Calculated properties

| compound | symmetry | case | functional | result |
|---|---|---|---|---|
| CaMnRhP2 | I-4m2 | - | PBEsol+DMFT | electronic heat capacity coefficient γ 6.600 mJ/(mol K²) |
| rhombohedral Sc3Fe7Co2 intermetallic | R-3m | - | r2SCAN meta-GGA | energy above hull 73 meV/atom; cohesive energy 4.65 eV/atom; states at Fermi level 0.50 per eV per atom; unenhanced Sommerfeld coefficient 14.0 mJ/(mol K²); density 6.31 g/cm³ |
| orthorhombic GdCo2IrPt2 intermetallic | Imma | - | PBEsol+DMFT | electronic heat capacity coefficient γ 48.282 mJ/(mol K²) |
| tetragonal Sc5NS4 | I4/mmm | - | r2SCAN meta-GGA | energy above hull 93 meV/atom; cohesive energy 5.72 eV/atom; states at Fermi level 0.40 per eV per atom; unenhanced Sommerfeld coefficient 9.4 mJ/(mol K²); density 3.67 g/cm³ |
| Nb2CSb MAX phase | - | - | PBEsol+DMFT | electronic heat capacity coefficient γ 7.424 mJ/(mol K²) |
| triclinic Sr2C2I | P-1 | - | r2SCAN+rVV10 | energy above hull 32 meV/atom; cohesive energy 4.89 eV/atom; states at Fermi level 0.24 per eV per atom; unenhanced Sommerfeld coefficient 2.80 mJ/(mol K²); density 4.21 g/cm³; formation energy with spin-orbit coupling -0.729 eV/atom |
| Sr2MgAl3Ge4 | P-4m2 | - | r2SCAN meta-GGA | energy above hull 105 meV/atom; cohesive energy 3.55 eV/atom; states at Fermi level 0.27 per eV per atom; unenhanced Sommerfeld coefficient 6.4 mJ/(mol K²); density 4.27 g/cm³ |
| hexagonal nickel tungsten phosphide (NiWP2) | P6_3/mmc | (10-10) slab, d_slab = 5.7 Å | PBEsol+DMFT | electronic heat capacity coefficient γ 8.928 mJ/(mol K²) |
| orthorhombic Mg14ZrSn intermetallic | Amm2 | - | r2SCAN meta-GGA | energy above hull 55 meV/atom; cohesive energy 2.08 eV/atom; states at Fermi level 0.44 per eV per atom; unenhanced Sommerfeld coefficient 16.5 mJ/(mol K²); density 2.55 g/cm³; formation energy with spin-orbit coupling -0.028 eV/atom |
| trigonal ZrTeSe | P3m1 | - | r2SCAN+rVV10 | energy above hull 3 meV/atom; cohesive energy 5.04 eV/atom; states at Fermi level 0.06 per eV per atom; unenhanced Sommerfeld coefficient 0.45 mJ/(mol K²); density 5.81 g/cm³; formation energy with spin-orbit coupling -1.308 eV/atom |
| corundum-type vanadium sesquioxide (V2O3) | - | under biaxial strain of -3.6% in the (10-10) plane | PBEsol+DMFT | electronic heat capacity coefficient γ 75.05 mJ/(mol K²) |
| tetragonal Mn2Fe3Co5 intermetallic | P4/mmm | - | PBEsol+DMFT | electronic heat capacity coefficient γ 96.08 mJ/(mol K²) |
| tetragonal ordered CuS0.5Te0.5 (110) surface | I-42d | d_slab = 3.9 Å | PBEsol+DMFT | electronic heat capacity coefficient γ 5.454 mJ/(mol K²) |
| orthorhombic Sr2YCu2GaO7 | Ima2 | - | r2SCAN meta-GGA | vibrational entropy (50 K) 21 J/(mol K); vibrational entropy (100 K) 79 J/(mol K); vibrational entropy (200 K) 202 J/(mol K); vibrational entropy (298 K) 300 J/(mol K); vibrational entropy (600 K) 503 J/(mol K); vibrational entropy (1000 K) 663 J/(mol K) |
| orthorhombic titanium iron aluminum silicide (Ti6Fe24AlSi17) | Immm | - | PBEsol+DMFT at 600 K with a fixed double counting | magnetic ions' share of the states at the poorer edge of the gap by DMFT, taken as 0 if there is no gap or a wide band sets it 0.00 %; electronic heat capacity coefficient by DMFT 10 mJ/(mol K²) |
| orthorhombic actinium ruthenium boride (AcRu2B2) | Fddd | - | r2SCAN meta-GGA | energy above hull 0.0 meV/atom; cohesive energy 6.22 eV/atom; states at Fermi level 0.42 per eV per atom; unenhanced Sommerfeld coefficient 4.95 mJ/(mol K²); density 9.52 g/cm³; formation energy with spin-orbit coupling -0.528 eV/atom |